DFT results

MgInCH in P4/mmm was studied in SevenNet-l3i5 (machine-learned potential), where its unit cell volume (Z = 1) equals 51.02 Å³ and its volume per atom equals 12.76 Å³.
CdZnSe2 in P-4m2 was studied in DFT (PBEsol), where its unit cell volume equals 100.2 Å³, its number of formula units Z equals 1 and its volume per atom equals 25.04 Å³.
SrAg2InSn in Imm2 was studied in DFT (r2SCAN), where its unit cell volume (10 atoms) equals 256.3 Å³.
Within r²SCAN+rVV10, C10H22N4O10 in C2 is found to have a unit cell volume of 778.3 Å³ and a number of formula units Z of 2.
Within HSE06+D3, CdBeSiTe4 in I-4 is found to have a unit cell volume of 391.0 Å³ and a number of atoms in the cell of 14.
ScAuIn in P-62m was studied in hybrid DFT (HSE06), where its unit cell volume equals 183.9 Å³ and its number of atoms in the cell equals 9.
RhH3 in P-3m1 was studied in r²SCAN+rVV10, where its unit cell volume (Z = 2) equals 55.60 Å³.
wurtzite mercury telluride in P6_3mc was studied in DFT (PBEsol) (remark: doubtful), where its unit cell volume equals 138.6 Å³ and its number of formula units Z equals 2.
HfTi3O8 in P-4m2 was studied in DFT (PBE), where its unit cell volume equals 125.2 Å³ and its number of formula units Z equals 1.
InNiBi in F-43m was studied in DFT (PBEsol), where its unit cell volume (12 atoms) equals 255.6 Å³.
PbSi5C6 in P3m1 was studied in GFN1-xTB (tight binding), where its unit cell volume equals 145.7 Å³, its number of formula units Z equals 1 and its volume per atom equals 12.15 Å³.
Within r²SCAN+rVV10, Ba4MgZr5O15 in Cmmm is found to have a unit cell volume (Z = 2) of 724.3 Å³.
LiIr in P-6m2 was studied in AM05, where its unit cell volume (2 atoms) equals 26.32 Å³ and its volume per atom equals 13.16 Å³.
chalcopyrite-type zinc germanium phosphide was studied in DFT-LDA, where its unit cell volume (Z = 4) equals 307.3 Å³.
MoW2 in P-3m1 was studied in PET-MAD-S 1.6 (machine-learned potential), where its unit cell volume (3 atoms) equals 47.60 Å³.
Ba12Ag6Au in R-3 was studied in DFT (r2SCAN), where its unit cell volume (hexagonal axes) equals 2674 Å³ and its number of atoms in the cell equals 57.